[DFT (LDA)] molybdenum tin sulfide MoSnS₄ in P-4m2: unit-cell volume = 111.8 Å³, number of atoms in the cell = 6
[GFN1-xTB (tight binding)] rutile O₂Ti: cell volume = 55.60 Å³, number of formula units Z = 2
[DFT (r2SCAN)] ordered HfGe₀.₅Si₀.₅O₄ in P2/m: volume of the unit cell (12 atoms) = 125.9 Å³, volume per atom = 10.49 Å³
[DFT (r2SCAN)] GeO₄SrZn in I-4: unit cell volume = 201.3 Å³, number of atoms in the cell = 14